{"formula": "Ge(SO₃)₂", "sg": "P2₁/c, no. 14", "case": "oxygen vacancy, crystallographic site 4e, x/a = 0.28, y/b = 0.17, z/c = 0.97", "xc": "r2SCAN with HSE06 band edges", "ε(−/2−) − E_v [eV]": 4.30, "E_c − ε(−/2−) [eV]": 0.77}
{"formula": "Y₅Mg₄Pd", "sg": "P4/mmm, no. 123", "xc": "r²SCAN", "N_4d(E_F) of Y in states/(eV·Y atom)": 1.05, "N_4d(E_F) of Pd in states/(eV·Pd atom)": 0.14}